Calculated properties

When KBO2 (I-42d) is calculated with DD-r2SCANH, the smallest vertical gap relative to the band gap Eg, both from DD-r2SCANH is 0.00 eV. When CsBS2 (I4/mcm) is calculated with DD-r2SCANH with spin-orbit coupling, the smallest vertical gap relative to the band gap Eg, both from DD-r2SCANH is 0.00 eV. We ran DD-r2SCANH with spin-orbit coupling on MoNCl3 (P-1) and found that its smallest vertical gap relative to the band gap Eg, both from DD-r2SCANH is 0.02 eV. We ran DD-r2SCANH with spin-orbit coupling on silver magnesium selenide (Ag2MgSe2) (P-3m1) and found that its smallest vertical gap relative to the band gap Eg, both from DD-r2SCANH is 0.15 eV. When NaBi3O4Br2 (Amm2) is calculated with DD-r2SCANH with spin-orbit coupling, the smallest vertical gap relative to the band gap Eg, both from DD-r2SCANH is 0.62 eV. When lutetium zinc nitride (LuZn3N3) (P63/mmc) is calculated with DD-r2SCANH with spin-orbit coupling, the smallest vertical gap relative to the band gap Eg, both from DD-r2SCANH is 0.00 eV. When NaAsH2 (C2) is calculated with DD-r2SCANH with spin-orbit coupling, the smallest vertical gap relative to the band gap Eg, both from DD-r2SCANH is 0.21 eV. We ran DD-r2SCANH with spin-orbit coupling on GaSbO4 (I41md) and found that its smallest vertical gap relative to the band gap Eg, both from DD-r2SCANH is 0.00 eV. We ran DD-r2SCANH with spin-orbit coupling on PbGeS3 (Cc) and found that its smallest vertical gap relative to the band gap Eg, both from DD-r2SCANH is 0.20 eV. When Ta3O7F (Cmmm) is calculated with DD-r2SCANH with spin-orbit coupling, the smallest vertical gap relative to the band gap Eg, both from DD-r2SCANH is 0.64 eV. When lithium calcium oxide (Li2CaO2) (P-3m1) is calculated with DD-r2SCANH, the smallest vertical gap relative to the band gap Eg, both from DD-r2SCANH is 0.24 eV. When rubidium lithium zinc sulfide (RbLiZnS2) (I-4m2) is calculated with DD-r2SCANH with spin-orbit coupling, the smallest vertical gap relative to the band gap Eg, both from DD-r2SCANH is 0.00 eV. We ran DD-r2SCANH on Na2MgSiO4 (Pc) and found that its smallest vertical gap relative to the band gap Eg, both from DD-r2SCANH is 0.11 eV. We ran DD-r2SCANH with spin-orbit coupling on Cs2CaSnO4 (Pnma) and found that its smallest vertical gap relative to the band gap Eg, both from DD-r2SCANH is 0.00 eV. We ran DD-r2SCANH on ScAlO3 (R3m) and found that its smallest vertical gap relative to the band gap Eg, both from DD-r2SCANH is 0.43 eV. When the Cs-Au-Bi compound Cs3Au3Bi2 (R-3m) is calculated with DD-r2SCANH with spin-orbit coupling, the smallest vertical gap relative to the band gap Eg, both from DD-r2SCANH is 0.49 eV. When PbAl(OH)2F3 (P-1) is calculated with DD-r2SCANH with spin-orbit coupling, the smallest vertical gap relative to the band gap Eg, both from DD-r2SCANH is 0.18 eV. We ran DD-r2SCANH on Na2H2F3(HF2) (Cm) and found that its smallest vertical gap relative to the band gap Eg, both from DD-r2SCANH is 0.00 eV.